Within r2SCAN, La4AsSe2S (Fmmm) is found to have a unit-cell volume (64 atoms) of 1792 Å³.
Tl2Ba2GeSe5 (P2_1) was studied in r2SCAN, where its unit-cell volume equals 701.8 Å³ and its number of formula units Z equals 2.
Within PBEsol, InGaPSb (Pmm2) is found to have a unit-cell volume of 107.1 Å³ and a number of atoms in the cell of 4.
Within MS1, BaSnS3 (R-3c) is found to have a unit-cell volume (hexagonal axes) of 768.6 Å³ and a number of formula units Z of 6.
Within LDA, InAlP2 (P-4m2) is found to have a unit-cell volume of 88.73 Å³ and a number of formula units Z of 1.
Within r2SCAN+U, Na2CuNiF7 (Imma) is found to have a unit-cell volume (Z = 4) of 529.3 Å³ and a volume per atom of 12.03 Å³.
beta-BiFeO3 was studied in HSE06 (remark: not the ground state), where its unit-cell volume equals 240.0 Å³ and its number of formula units Z equals 4.
Within PET-OMat-S (machine-learned potential), Sn2CGe (P6_3mc) is found to have a unit-cell volume of 182.5 Å³ and a number of formula units Z of 2.
KBiO3 (R-3c) was studied in PBE, where its unit-cell volume (hexagonal axes) equals 460.9 Å³ and its number of formula units Z equals 6.
Within r2SCAN+D3(BJ), CdZn3S2Se2 (R3m) is found to have a unit-cell volume (hexagonal axes) of 532.4 Å³, a number of formula units Z of 3 and a volume per atom of 22.18 Å³.
Within TPSS, TiTa4Mo (F-43m) is found to have a unit-cell volume (24 atoms) of 438.5 Å³.
MgCd3S4 (R3m) was studied in PET-OMAD-S (machine-learned potential), where its unit-cell volume (hexagonal axes) equals 580.5 Å³ and its number of formula units Z equals 3.
Within r2SCAN+rVV10, Y3SbTe6 (C2/m) is found to have a unit-cell volume (Z = 2) of 692.8 Å³.
Sc5Al (P4/mmm) was studied in r2SCAN, where its unit-cell volume (6 atoms) equals 139.8 Å³.
Within LAK, Y3InS (Pm-3m) is found to have a unit-cell volume of 141.8 Å³ and a number of atoms in the cell of 5.
Within r2SCAN+U, FeTi2O5 (C2/c) is found to have a unit-cell volume of 345.3 Å³, a number of formula units Z of 4 and a volume per atom of 10.79 Å³.
Cd2Gd2NiPtGe4 (C222) was studied in PBEsol, where its unit-cell volume equals 372.2 Å³, its number of atoms in the cell equals 20 and its volume per atom equals 18.61 Å³.
Within r2SCAN, HfTiWSi6 (P2) is found to have a unit-cell volume (Z = 1) of 129.2 Å³.
Y3Rh2Si2 (Pbcm) was studied in r2SCAN, where its unit-cell volume equals 568.7 Å³, its number of formula units Z equals 4 and its volume per atom equals 20.31 Å³.
Sc2MgRh4Ga (P4/mmm) was studied in r2SCAN, where its unit-cell volume equals 121.5 Å³ and its number of formula units Z equals 1.
Within PET-OMAD-S+D3(BJ) (machine-learned potential), InGaTe2 (P-6m2) is found to have a unit-cell volume of 242.3 Å³ and a number of formula units Z of 2.
Mg3Pd4Zn2 (P-3m1) was studied in PET-MAD-S 1.6 (machine-learned potential), where its unit-cell volume (Z = 1) equals 137.2 Å³.
MgZn4O5 (I-4) was studied in PBEsol, where its unit-cell volume equals 235.7 Å³ and its number of formula units Z equals 2.
Within PBEsol, ZnTe is found to have a unit-cell volume (Z = 4) of 223.5 Å³.